DFT results

1. ordered Hf<sub>0.5</sub>Zr<sub>0.5</sub>O<sub>2</sub> (No. 7), Sc<sub>Hf</sub>–Si<sub>Hf</sub> center, alloy in an ordered configuration: PBE0 (remark: some electrons of Sc_Hf–Si_Hf(-2) may be the host's own) binding energy (positive if they attract) (Sc_Hf(-1) + Si_Hf(-1) → Sc_Hf–Si_Hf(-2)) 0.05 eV
2. beta-Si3N4 (P63/m), P on Si's site next to Si on N's site: PBE0 (remark: some electrons of P_Si–Si_N(-3) may be the host's own; P_Si–Si_N can rearrange into a lower defect) binding energy (positive if they attract) (P_Si(-2) + Si_N(-1) → P_Si–Si_N(-3)) 3.34 eV